PET-OMAD-S (machine-learned potential) gives PdAg2Cu3Sn2 (space group No. 6) a unit cell volume (8 atoms) of 124.4 Å³. Stillinger-Weber (force field) gives CdZn5S4Se2 (space group No. 156) a unit cell volume (12 atoms) of 259.3 Å³. r2SCAN gives BaSn3O4 (space group P-62c) a unit cell volume (16 atoms) of 312.2 Å³. r2SCAN predicts that La6MoO12 (space group R-3) has a unit cell volume (hexagonal axes) of 910.9 Å³, a number of atoms in the cell of 57 and a volume per atom of 15.98 Å³. PBEsol predicts that PbO2 (lead(IV) oxide) (space group No. 58) has a unit cell volume of 85.11 Å³ and a number of atoms in the cell of 6. PET-MAD-S 1.6 (machine-learned potential) gives Ti4In (space group No. 71) a unit cell volume of 180.0 Å³ and a number of formula units Z of 2. r2SCAN gives Ti (titanium) (space group No. 225) a unit cell volume (4 atoms) of 69.44 Å³. PBEsol predicts that LiZrNi2H6 (space group No. 123) has a unit cell volume of 72.00 Å³ and a number of atoms in the cell of 10. PBEsol predicts that Ga3PAs2 (space group No. 44) has a unit cell volume (12 atoms) of 261.2 Å³ and a volume per atom of 21.76 Å³. r2SCAN gives Tl2HgSnSe4 (space group No. 121) a unit cell volume (16 atoms) of 463.8 Å³ and a volume per atom of 28.99 Å³. r2SCAN-L predicts that zinc-blende HgSe (space group F-43m) has a unit cell volume (8 atoms) of 242.6 Å³. r2SCAN predicts that ScTi2Zn3 (space group No. 123) has a unit cell volume (Z = 1) of 98.16 Å³. r2SCAN+D4 gives AlGeS3 (space group No. 162) a unit cell volume of 203.6 Å³ and a number of atoms in the cell of 10. PBEsol gives LuSbO4 (space group No. 14) a unit cell volume of 152.5 Å³ and a number of atoms in the cell of 12. r2SCAN+rVV10 gives TlH4Cl (space group No. 12) a unit cell volume of 199.1 Å³, a number of formula units Z of 2 and a volume per atom of 16.59 Å³. r2SCAN+D3(BJ) predicts that C9H10P2 (space group No. 4) has a unit cell volume of 456.1 Å³, a number of formula units Z of 2 and a volume per atom of 10.86 Å³. r2SCAN+U gives WMoF6 (space group No. 123) a unit cell volume of 139.9 Å³, a number of formula units Z of 1 and a volume per atom of 17.49 Å³. r2SCAN gives GaSnF5 (space group Immm) a unit cell volume of 219.8 Å³ and a number of atoms in the cell of 14. PBEsol predicts that MnBi2O6 (space group No. 162) (remark: not the ground state) has a unit cell volume (Z = 1) of 111.5 Å³. MACE-MPA-0 (machine-learned potential) predicts that Ta2WSn (space group Ama2) has a unit cell volume (Z = 4) of 286.2 Å³ and a volume per atom of 17.89 Å³. SCAN predicts that NaTaO3 (sodium tantalum oxide) (space group No. 161) has a unit cell volume (hexagonal axes) of 352.8 Å³ and a number of atoms in the cell of 30. r2SCAN predicts that ZrPd3Au2 (space group Cmmm) has a unit cell volume (12 atoms) of 198.5 Å³. r2SCAN gives K4Ba4Hg4Bi3Sb (space group No. 215) a unit cell volume of 589.7 Å³, a number of formula units Z of 1 and a volume per atom of 36.86 Å³. HISS predicts that Ba4Ge2SeS7 (space group P1) has a unit cell volume of 395.7 Å³ and a number of atoms in the cell of 14.